{"formula": "NaLi2AlF6", "sg": "P42/n", "xc": "PBE0", "magnetic moment [μB per formula unit]": 0.00}
{"formula": "RbLiCr2O4", "sg": "R-3m", "xc": "r²SCAN+U", "magnetic moment [μB per formula unit]": 0.00}
{"formula": "PbBiAuS3", "sg": "R3m", "xc": "rev-vdW-DF2", "magnetic moment [μB per formula unit]": 0.00}
{"formula": "Co2Ni2CuPd3", "sg": "Pmm2", "xc": "PBE", "remark": "another spin order may be lower", "magnetic moment [μB per formula unit]": 5.78}
{"formula": "TiVO4", "sg": "P-421m", "xc": "r²SCAN+U", "magnetic moment [μB per formula unit]": 0.00}
{"formula": "LiPuSbS4", "sg": "Imma", "xc": "r²SCAN+rVV10", "magnetic moment [μB per formula unit]": 0.00}
{"formula": "silver tetrathioarsenate (Ag3AsS4)", "sg": "Pmn21", "xc": "r²SCAN+rVV10", "magnetic moment [μB per formula unit]": 0.00}
{"formula": "Y2MnNiGe4", "sg": "Amm2", "xc": "r²SCAN", "magnetic moment [μB per formula unit]": 0.00}
{"formula": "BiCdI2", "sg": "R-3m", "xc": "rev-vdW-DF2", "magnetic moment [μB per formula unit]": 0.00}
{"formula": "YbAg4", "sg": "I4/m", "xc": "PBE", "magnetic moment [μB per formula unit]": 0.00}
{"formula": "WVS3Te", "sg": "P3m1", "xc": "r²SCAN+D3(BJ)", "remark": "another spin order may be lower", "magnetic moment [μB per formula unit]": 1.07}
{"formula": "ZnTiWO6", "sg": "P3", "xc": "HSE06", "magnetic moment [μB per formula unit]": 0.00}
{"formula": "Na2MnTe2", "sg": "Ibam", "xc": "r²SCAN", "magnetic moment [μB per formula unit]": 0.00}
{"formula": "MgVO2", "sg": "P4/mmm", "xc": "r²SCAN+U", "magnetic moment [μB per formula unit]": 0.00}
{"formula": "Sc11Cu4Al9", "sg": "Cmmm", "xc": "r²SCAN", "magnetic moment [μB per formula unit]": 0.00}
{"formula": "Na2BaW2O8", "sg": "P-3", "xc": "r²SCAN", "magnetic moment [μB per formula unit]": 0.00}
{"formula": "NaCo2Ga3", "sg": "Cmcm", "xc": "r²SCAN", "magnetic moment [μB per formula unit]": 0.00}
{"formula": "Gd3AgSnTe7", "sg": "P63", "xc": "PBE+U", "magnetic moment [μB per formula unit]": 0.00}
{"formula": "V6WO14", "sg": "P42/mnm", "xc": "r²SCAN", "remark": "the magnetic order is undecided", "magnetic moment [μB per formula unit]": 8.00}
{"formula": "RbNdTe2", "sg": "R-3m", "xc": "r²SCAN", "remark": "4f moments left out", "magnetic moment [μB per formula unit]": 0.00}
{"formula": "VWN2", "sg": "P4/mmm", "xc": "PBEsol", "remark": "another spin order may be lower", "magnetic moment [μB per formula unit]": 0.71}
{"formula": "B1 yttrium monoantimonide", "xc": "r²SCAN", "magnetic moment [μB per formula unit]": 0.00}
{"formula": "Am4AsP3", "sg": "Pm-3m", "xc": "HSE06", "remark": "another spin order may be lower", "magnetic moment [μB per formula unit]": 24.01}
{"formula": "Ca2Ti2O5Br2", "sg": "I4/mmm", "xc": "r²SCAN+rVV10", "magnetic moment [μB per formula unit]": 0.00}
{"formula": "LaMgCu", "sg": "P-62m", "xc": "r²SCAN", "magnetic moment [μB per formula unit]": 0.00}
{"formula": "Sm2Rh6BC", "sg": "Fm-3m", "xc": "PBEsol", "remark": "another spin order may be lower", "magnetic moment [μB per formula unit]": 9.81}
{"formula": "Bi4W2TeO15", "sg": "P1", "xc": "r²SCAN+U", "magnetic moment [μB per formula unit]": 0.00}
{"formula": "manganese ditelluride (MnTe2)", "sg": "Pa-3", "xc": "PBE", "remark": "other calculations of this phase find no net moment", "magnetic moment [μB per formula unit]": 3.20}
{"formula": "Gd2H4Se", "sg": "R-3m", "xc": "r²SCAN", "magnetic moment [μB per formula unit]": 0.00}
{"formula": "Ni2Pt6Au", "sg": "C2/m", "xc": "r²SCAN", "magnetic moment [μB per formula unit]": 0.00}
{"formula": "HfTiV2O8", "sg": "Pm", "xc": "PBE+U", "remark": "another spin order may be lower", "magnetic moment [μB per formula unit]": 2.00}
{"formula": "B82 Ni2In", "xc": "PBEsol", "magnetic moment [μB per formula unit]": 0.00}